Computed values

Rb12IClBr10 [C2/m] was studied in CHGNet 0.3.0+D3(BJ) (machine-learned potential), where its unit-cell volume equals 1707 Å³, its number of formula units Z equals 2 and its volume per atom equals 35.56 Å³.
Bi2Te3 [P-3m1] was studied in PBE, where its volume of the unit cell (Z = 1) equals 189.7 Å³.
rock-salt ZrN [Fm-3m] was studied in LDA, where its unit-cell volume (8 atoms) equals 92.67 Å³.
NiSeO4 [Cmcm] was studied in PBEsol+U (remark: not the ground state), where its unit cell volume equals 275.0 Å³, its number of formula units Z equals 4 and its volume per atom equals 11.46 Å³.
Rb2TlBr3 [Immm] was studied in r2SCAN, where its unit-cell volume (12 atoms) equals 480.0 Å³.
GeS [P2_13] was studied in PBEsol, where its volume of the unit cell (8 atoms) equals 152.8 Å³.
Within MS0, SrSnO2 [Pmmn] is found to have a cell volume V (8 atoms) of 171.2 Å³.
CsCdAuS2 [Cmme] was studied in r2SCAN-L, where its volume of the conventional unit cell equals 576.2 Å³ and its number of atoms in the cell equals 20.